With SCAN, we obtain for marcasite-type RuP2 (Pnnm) a cell volume V (Z = 2) of 86.52 Å³.